cubic scandium monosulfide (100)/cubic scandium nitride (100) by r2SCAN+rVV10 (remark: this method failed a lab check: work of separation) => work of separation per unit area 0.77 J/m^2
Mg-Pd-Sn compound MgPdSn2 (space group Cmcm) by DFT (r2SCAN) => absolute value of the nuclear quadrupole coupling constant of palladium 17.7 MHz, max. NQR freq. (Pd) 4.94 MHz, EFG tensor eigenvalue Vzz for Sn 6.88 ×10²¹ V/m², asymmetry parameter of the electric field gradient at Sn 0.08
CsAgBe2F6 (cesium silver beryllium fluoride) (space group C2/c) by r2SCAN with spin–orbit coupling => spin splitting ΔEVB 0.00 meV, valence-band spin-splitting coefficient α 0.00 eV Å, conduction-electron spin splitting 0.00 meV, conduction-band spin-splitting coefficient α 0.00 eV Å
Cs2RbNpO5 (space group Immm) by DFT (r2SCAN) => EFG tensor eigenvalue Vzz for Cs -15.5 ×10²¹ V/m², asymmetry parameter of the electric field gradient at Cs 0.06, absolute value of the nuclear quadrupole coupling constant of cesium 1.29 MHz, max. NQR freq. (Cs) 0.276 MHz, EFG tensor eigenvalue Vzz for Rb 7.45 ×10²¹ V/m², asymmetry parameter of the electric field gradient at Rb 0.21
BaHfSb2O8 (space group C2/m), +1.5% biaxial strain in the (001) plane by MACE-MPA-0+D3(BJ) (machine-learned potential) => atomic volume 17.6 Å³/atom
YHBr2 (space group P63/mmc), +2.4% biaxial strain in the (0001) plane by rVV10 (remark: without LO-TO splitting) => highest optical phonon frequency at Γ 985 cm⁻¹
Mo-Ru-Ni compound Mo2Ru3Ni (space group P3m1) by DFT (PBEsol) => lowest optical phonon frequency at Γ (imaginary shown as negative) 66.95 cm⁻¹
CuTaS3 (space group Pnma), (101) surface by DFT (r2SCAN) => surface energy 0.30 J/m^2
Rb-Eu-Mg-Bi compound Rb2EuMgBi2 (space group P-4m2) by r2SCAN+rVV10 => 4p orbital population per Rb atom (occupied states) 6.0, normalized first moment of the occupied Rb 4p projected density of states about the VBM -12.85 eV, 5d orbital population per Eu atom (occupied states) 1.7, 4f orbital population per Eu atom (occupied states) 6.9, normalized first moment of the occupied Eu 4f projected density of states about the VBM -0.04 eV, 6s orbital population per Bi atom (occupied states) 1.7
Ag2HgGeTe2S2 (space group C2), self-localized electron by r2SCAN+rVV10 (remark: no self-trapped carrier was found) => self-trapping energy 0.00 eV
Pd2HfIn (space group Fm-3m), (111) surface, ending in half a plane of In over Pd by DFT (r2SCAN) => surface relaxation Δz of the outer In atoms (relative to the slab center, outward positive) -0.13 Å
In2Te2Se (space group Cc), at 300 K by r2SCAN+rVV10 => frequency at which the normalised accumulated lattice thermal conductivity for 100 nm crystallites reaches 50% 28 cm⁻¹, frequency at which the normalised accumulated lattice thermal conductivity for 100 nm crystallites reaches 90% 55 cm⁻¹
Nb4SiC2As (space group P-6m2) by DFT (r2SCAN) => EFG tensor eigenvalue Vzz for Si -4.26 ×10²¹ V/m², asymmetry parameter of the electric field gradient at Si 0.00, EFG tensor eigenvalue Vzz for C 0.15 ×10²¹ V/m², asymmetry parameter of the electric field gradient at C 0.00, EFG tensor eigenvalue Vzz for As -4.27 ×10²¹ V/m², asymmetry parameter of the electric field gradient at As 0.00
Li8SiO6 (space group P63cm), (21-30) surface, ending in LiO (out of Li2O) over LiO (out of Li2O), Li (out of Li2O), Li3O3, Li (out of Li2O) and Li, from the bulk band edges by DFT (r2SCAN) => surface electron affinity χ -0.17 eV
rhombohedral zinc metatitanate (0001)/hexagonal Al5C3N(0001) by r2SCAN+rVV10 => work of separation per unit area 1.11 J/m^2, shortest nearest-neighbour distance across the interface 1.98 Å, interfacial dipole energy 0.274 eV
zinc blende boron monophosphide, +4.5% shear strain between [110] and [001] by AM05 => lowest optical phonon frequency at Γ (imaginary shown as negative) 806.3 cm⁻¹
K2CaPu3O12 (potassium calcium plutonium oxide) (space group P-1) by r2SCAN+U => E_form -2.52 eV per atom
arsenic anhydride (space group P41212) by DFT (r2SCAN) => αe 1.62, stabilisation energy of the electron polaron 123 meV, m*_pol (electron) 0.54 m_0, dimensionless Fröhlich hole–phonon coupling constant 5.39, hole polaron binding energy 437 meV, mean energy of the longitudinal polar phonons 75 meV
Sc2InN (scandium indium nitride) (space group C2/m) by optB86b-vdW => DOS within ~0.4 eV of EF 0.534 states/eV per atom
barium orthoborate (space group R-3c), valence-band holes by r2SCAN with spin–orbit coupling (remark: The holes are so heavy that they may hop rather than move in bands, which the calculation assumes) => Seebeck coefficient at 600 K and a carrier concentration of 1e+18 cm⁻³ 920 uV/K, Seebeck coefficient at 600 K and a carrier concentration of 1e+19 cm⁻³ 722 uV/K, Seebeck coefficient at 600 K and a carrier concentration of 1e+20 cm⁻³ 523 uV/K, Seebeck coefficient at 600 K and a carrier concentration of 1e+21 cm⁻³ 324 uV/K
Ba4SeS3 (space group P2/m) by r2SCAN+rVV10 => E above hull 71 meV per atom, atomisation energy per atom 4.97 eV per atom, calculated density 4.56 g/cm^3
Sc-Ti-Mn compound ScTi4Mn2 (space group I4/mmm) by DFT (r2SCAN) => magnetization M 0.00 μB/atom
Y5Co2Si (yttrium cobalt silicide) (space group I4/mcm) by DFT (r2SCAN) => magnetization M 0.00 μB/atom
C12H11N3O3 (space group P-1) by r2SCAN+rVV10 => average Bader charge of C 0.41 e, average Bader charge of H 0.12 e, average Bader charge of O -1.19 e, average Bader charge of N -0.89 e